Bi₂FeO(SeO₃)₂Cl₃ [P2₁/m]
functional: r2SCAN+U+rVV10
isochoric heat capacity (50 K): 81 J/(mol K)
isochoric heat capacity (100 K): 168 J/(mol K)
isochoric heat capacity (200 K): 264 J/(mol K)
isochoric heat capacity (298 K): 308 J/(mol K)
isochoric heat capacity (600 K): 354 J/(mol K)
isochoric heat capacity (1000 K): 366 J/(mol K)

ZnVO₃ [Pnma]
functional: r2SCAN+U
isochoric heat capacity (50 K): 12.5 J/(mol K)
isochoric heat capacity (100 K): 37.0 J/(mol K)
isochoric heat capacity (200 K): 76.0 J/(mol K)
isochoric heat capacity (298 K): 96.5 J/(mol K)
isochoric heat capacity (600 K): 116.0 J/(mol K)
isochoric heat capacity (1000 K): 121.5 J/(mol K)

orthorhombic Ni₃(AsO₄)₂
functional: r2SCAN+U
isochoric heat capacity (50 K): 23 J/(mol K)
isochoric heat capacity (100 K): 86 J/(mol K)
isochoric heat capacity (200 K): 182 J/(mol K)
isochoric heat capacity (298 K): 235 J/(mol K)
isochoric heat capacity (600 K): 295 J/(mol K)
isochoric heat capacity (1000 K): 313 J/(mol K)
experimental value: Ni3(AsO4)2 (phase not stated): heat capacity 265.4 J/(mol K) (298.15 K)

Ba3BiO [Pm-3m]
functional: r2SCAN+rVV10
isochoric heat capacity (50 K): 71.5 J/(mol K)
isochoric heat capacity (100 K): 100.5 J/(mol K)
isochoric heat capacity (200 K): 116.5 J/(mol K)
isochoric heat capacity (298 K): 121.0 J/(mol K)
isochoric heat capacity (600 K): 123.5 J/(mol K)
isochoric heat capacity (1000 K): 124.5 J/(mol K)

GeSi [C2/m]
functional: r2SCAN meta-GGA
isochoric heat capacity (50 K): 9.0 J/(mol K)
isochoric heat capacity (100 K): 21.2 J/(mol K)
isochoric heat capacity (200 K): 36.4 J/(mol K)
isochoric heat capacity (298 K): 42.8 J/(mol K)
isochoric heat capacity (600 K): 48.0 J/(mol K)
isochoric heat capacity (1000 K): 49.2 J/(mol K)

Rb₈Ga₅H₁₅ [Fd3̄]
functional: r2SCAN meta-GGA
isochoric heat capacity (50 K): 227 J/(mol K)
isochoric heat capacity (100 K): 311 J/(mol K)
isochoric heat capacity (200 K): 406 J/(mol K)
isochoric heat capacity (298 K): 473 J/(mol K)
isochoric heat capacity (600 K): 588 J/(mol K)
isochoric heat capacity (1000 K): 647 J/(mol K)

BaIn(BF4)F2 [P1]
functional: r2SCAN+rVV10
isochoric heat capacity (50 K): 65.7 J/(mol K)
isochoric heat capacity (100 K): 112.5 J/(mol K)
isochoric heat capacity (200 K): 155.7 J/(mol K)
isochoric heat capacity (298 K): 178.2 J/(mol K)
isochoric heat capacity (600 K): 207.0 J/(mol K)
isochoric heat capacity (1000 K): 216.9 J/(mol K)

Ba₃Se₄I₂ [C2/c]
functional: r2SCAN+rVV10
isochoric heat capacity (50 K): 129.6 J/(mol K)
isochoric heat capacity (100 K): 187.2 J/(mol K)
isochoric heat capacity (200 K): 213.3 J/(mol K)
isochoric heat capacity (298 K): 218.7 J/(mol K)
isochoric heat capacity (600 K): 223.2 J/(mol K)
isochoric heat capacity (1000 K): 224.1 J/(mol K)

BaAl₂TeO₆ [C2/c]
functional: r2SCAN meta-GGA
isochoric heat capacity (50 K): 33 J/(mol K)
isochoric heat capacity (100 K): 78 J/(mol K)
isochoric heat capacity (200 K): 145 J/(mol K)
isochoric heat capacity (298 K): 183 J/(mol K)
isochoric heat capacity (600 K): 227 J/(mol K)
isochoric heat capacity (1000 K): 241 J/(mol K)

ZrNbO₄F [P222₁]
functional: r2SCAN meta-GGA
isochoric heat capacity (50 K): 21.7 J/(mol K)
isochoric heat capacity (100 K): 60.2 J/(mol K)
isochoric heat capacity (200 K): 109.9 J/(mol K)
isochoric heat capacity (298 K): 134.4 J/(mol K)
isochoric heat capacity (600 K): 161.7 J/(mol K)
isochoric heat capacity (1000 K): 169.4 J/(mol K)

Ba₂MnZn₂As₂O₂ [I4/mmm]
functional: r2SCAN meta-GGA
isochoric heat capacity (50 K): 70.2 J/(mol K)
isochoric heat capacity (100 K): 143.1 J/(mol K)
isochoric heat capacity (200 K): 194.4 J/(mol K)
isochoric heat capacity (298 K): 209.7 J/(mol K)
isochoric heat capacity (600 K): 220.5 J/(mol K)
isochoric heat capacity (1000 K): 223.2 J/(mol K)

SrMnIrO₆ [P312]
functional: r2SCAN+U
isochoric heat capacity (50 K): 27.9 J/(mol K)
isochoric heat capacity (100 K): 67.5 J/(mol K)
isochoric heat capacity (200 K): 129.6 J/(mol K)
isochoric heat capacity (298 K): 167.4 J/(mol K)
isochoric heat capacity (600 K): 206.1 J/(mol K)
isochoric heat capacity (1000 K): 217.8 J/(mol K)

Sr₃(BO₃)As [P6₃/mmc]
functional: r2SCAN meta-GGA
isochoric heat capacity (50 K): 45.6 J/(mol K)
isochoric heat capacity (100 K): 98.4 J/(mol K)
isochoric heat capacity (200 K): 138.4 J/(mol K)
isochoric heat capacity (298 K): 156.8 J/(mol K)
isochoric heat capacity (600 K): 181.6 J/(mol K)
isochoric heat capacity (1000 K): 192.0 J/(mol K)

Ag₂MnGaSe₄ [I4̄]
functional: r2SCAN+rVV10
isochoric heat capacity (50 K): 84.0 J/(mol K)
isochoric heat capacity (100 K): 142.4 J/(mol K)
isochoric heat capacity (200 K): 180.8 J/(mol K)
isochoric heat capacity (298 K): 190.4 J/(mol K)
isochoric heat capacity (600 K): 197.6 J/(mol K)
isochoric heat capacity (1000 K): 198.4 J/(mol K)

Ba2Mn2Bi2O [P63/mmc]
functional: r2SCAN+rVV10
isochoric heat capacity (50 K): 79.1 J/(mol K)
isochoric heat capacity (100 K): 126.7 J/(mol K)
isochoric heat capacity (200 K): 156.1 J/(mol K)
isochoric heat capacity (298 K): 165.2 J/(mol K)
isochoric heat capacity (600 K): 172.2 J/(mol K)
isochoric heat capacity (1000 K): 173.6 J/(mol K)

Mn(NO₃)₂ [Pa3̄]
functional: r2SCAN+U
isochoric heat capacity (50 K): 38.7 J/(mol K)
isochoric heat capacity (100 K): 82.8 J/(mol K)
isochoric heat capacity (200 K): 117.9 J/(mol K)
isochoric heat capacity (298 K): 139.5 J/(mol K)
isochoric heat capacity (600 K): 184.5 J/(mol K)
isochoric heat capacity (1000 K): 206.1 J/(mol K)